{"compound": "Ge5Sb17Se78 glass", "method": "r2SCAN+rVV10", "remark": "a learned potential made the glass; its conductivities tend to be high", "amorphous limit of thermal conductivity (Cahill–Pohl) at room temperature [W/(m·K)]": 0.23, "high-temperature k_min from the Cahill model [W/(m·K)]": 0.24, "vL [km/s]": 2.03, "transverse sound velocity [km/s]": 1.07}
{"compound": "amorphous Al80Mg14Sr6 oxide", "method": "r2SCAN+rVV10", "remark": "a learned potential made the glass", "amorphous limit of thermal conductivity (Cahill–Pohl) at room temperature [W/(m·K)]": 1.3, "high-temperature k_min from the Cahill model [W/(m·K)]": 1.7, "vL [km/s]": 7.34, "transverse sound velocity [km/s]": 4.08}
{"compound": "Si0.79Mg0.21OxNy glass (N/(N+O) = 0.16)", "method": "r2SCAN+rVV10", "remark": "a learned potential made the glass", "amorphous limit of thermal conductivity (Cahill–Pohl) at room temperature [W/(m·K)]": 1.2, "high-temperature k_min from the Cahill model [W/(m·K)]": 1.5, "vL [km/s]": 6.67, "transverse sound velocity [km/s]": 3.92}
{"compound": "Ge22Sb20Se25Te33 glass", "method": "r2SCAN+rVV10", "remark": "a learned potential made the glass; its conductivities tend to be high", "amorphous limit of thermal conductivity (Cahill–Pohl) at room temperature [W/(m·K)]": 0.26, "high-temperature k_min from the Cahill model [W/(m·K)]": 0.26, "vL [km/s]": 2.29, "transverse sound velocity [km/s]": 1.23}